At the r2SCAN level, ZrP2 (zirconium diphosphide) in #140 shows a conventional cell volume of 210.0 Å³ and a number of atoms in the cell of 12. At the r2SCAN level, Rb2Si4O9 in #176 shows a conventional cell volume of 376.2 Å³ and a number of formula units Z of 2. At the PBE level, hcp Re in P63/mmc shows a conventional cell volume (2 atoms) of 29.90 Å³. According to PBE+D3, Cs2CdSnBr5Cl in Amm2 has a conventional cell volume (Z = 2) of 712.5 Å³.